Computed values

r2SCAN predicts that Na4Ce3TbS8 [R-3m] has a shortest Tb–S bond length of 2.79 Å, a shortest Ce–S bond length of 2.85 Å and a shortest Na–S bond length of 2.95 Å.
r2SCAN predicts that Heusler LiNi2Ge [Fm-3m] has a Tc using a Morel–Anderson pseudopotential μ* of 0.10 of 0.30 K and a Tc using a Morel–Anderson pseudopotential μ* of 0.16 of 0.00 K.
r2SCAN predicts that Nb2W3Mo [Cmmm] has a width of the energy range where the principal components of Re ε differ in sign of 0.00 eV and a mean interband ε″ (800–2500 nm) of 30.
r2SCAN predicts that Cs2Mg2O7Si2 [P-31m] has a frequency of the lowest Γ-point optical mode (negative values denote imaginary frequencies) of 43.83 cm-1, a Tr(κL)/3 at room temperature of 3.031 W m-1 K-1, a κL (⊥ c, 300 K) of 2.185 W m-1 K-1, a c-axis phonon thermal conductivity κph at room temperature of 4.724 W m-1 K-1 and an average lattice thermal conductivity of the isotopically pure crystal at room temperature of 3.051 W m-1 K-1.
r2SCAN+rVV10 gives Hg3CdTe4 [P-43m] a shear modulus of elasticity of 13.3 GPa, an E of 36.1 GPa, a Poisson's ratio σ of 0.36, a D_calc of 7.32 g/cm^3, a bulk modulus under hydrostatic loading of 42.9 GPa and a universal anisotropic index of 1.2.
r2SCAN predicts that MnNi2Rh [I-4m2] has a reflectance (λ = 450 nm) of 66 %, a reflectance (λ = 550 nm) of 65 %, a reflectance (λ = 633 nm) of 66 % and a reflectance (λ = 650 nm) of 66 %.
DD-RSH-CAM predicts that Si at the Ga position in BiGaIr2S6 [P21/m] has a (+/0) thermodynamic transition level above the valence band edge of 1.71 eV and a (+/0) thermodynamic transition level below the conduction band edge of 0.05 eV.
r2SCAN+rVV10 predicts that BiLaOSe2 [P4/nmm] has an average La Bader charge of 2.06 e, an average Bi Bader charge of 1.13 e, an average O Bader charge of -1.34 e and an average Se Bader charge of -0.92 e.
r2SCAN gives Gd2Ge2O7 [P41212] (at 300 K) a phonon frequency below which 50% of the heat is carried for a grain size of 100 nm of 60 cm-1 and a phonon frequency below which 90% of the heat is carried for a grain size of 100 nm of 124 cm-1.
r2SCAN predicts that Al2Au2In [P63/mmc] (remark: metallic, and in good metals electrons carry most of the heat) has a bulk-to-shear modulus ratio of 3.65, a longitudinal wave speed cL of 3.84 km/s, a shear wave velocity of 1.72 km/s, an average sound speed v_avg of 1.94 km/s, a ΘD of 214 K and a κ_min of 0.55 W m-1 K-1.
r2SCAN+D4 predicts that Al2As2GaInSb2 [Pm] (+1.5% biaxial strain in the (010) plane, other dimensions held) has a calculated Eg (direct) of 0.275 eV.
r2SCAN+rVV10 gives Im-3m Mo(110) on R-3c Al2O3(0001), fit 3 a minimum distance across the interface d_min of 2.47 Å and an interface dipole of 0.726 eV.
r2SCAN gives LaRh4Se8 [R-3m] a La-5d N(EF) per eV per La atom of 0.055, a La-4f N(EF) per eV per La atom of 0.087, a Rh-4d N(EF) per eV per Rh atom of 0.72 and a Se-4p N(EF) per eV per Se atom of 0.69.
r2SCAN+U+rVV10 gives Br12CoNi5 [C2/m] an in-plane effective mass of holes of 1.6 m0, a m*_DOS,h of 3.7 m0, an effective DOS Nv (T = 300 K) of 1.8e+20 cm⁻³, a splitting between the top valence band and the next same-spin band of 0.00 eV and a separation of the valence-band edges of the two spin channels of 0.05 eV.
r2SCAN gives Br12PSc7 [R-3] a non-SOC r2SCAN band gap of 0.09 eV.
r2SCAN gives Co4LaZn [P-6m2] a magnetic polarization J of 0.71 T and a spin polarization at the Fermi level of -59 %.